DFT results

thenardite (sodium sulphate) (Fddd, #70) by PET-MAD-S 1.6 (machine-learned potential) -> conventional cell volume (Z = 8) 695.3 Å³, volume per atom 12.42 Å³
Bi2LuO4Cl (P4/mmm, #123) by HSE06 -> volume of the conventional unit cell (8 atoms) 131.5 Å³
Zn5CN2 (P3, #143) by r2SCAN+rVV10 -> unit-cell volume 897.8 Å³, number of atoms in the cell 72
Li6BeO4 (P63mc) by r²SCAN -> volume of the unit cell 167.0 Å³, number of atoms in the cell 22
tin iron tantalum oxide Sn2FeTaO6 (P4/mmm, #123) by PET-OMat-S (machine-learned potential) -> volume of the unit cell 129.8 Å³, number of atoms in the cell 10
ScAu4Zn intermetallic (P-1, #2) by optPBE-vdW -> cell volume V 109.0 Å³, number of atoms in the cell 6
TaNb2Mn3 (I4/mmm) by r²SCAN -> unit-cell volume (24 atoms) 340.2 Å³, volume per atom 14.17 Å³
silver tellurite (P2_1/c, #14) by r2SCANh -> unit cell volume (Z = 4) 367.4 Å³
Sr2MgZn3Al4 intermetallic (P-4m2, #115) by r²SCAN -> cell volume (10 atoms) 216.3 Å³, volume per atom 21.63 Å³
HfRe intermetallic (Pm-3m, #221) by r²SCAN -> unit-cell volume (2 atoms) 34.70 Å³, volume per atom 17.35 Å³
β-tin(IV) nitride (P6_3/m, #176) by PBE (remark: doubtful) -> volume of the conventional unit cell 241.2 Å³, number of formula units Z 2
In2AlGaSbAs3 (Pmm2, #25) by WC -> unit cell volume 214.1 Å³, number of formula units Z 1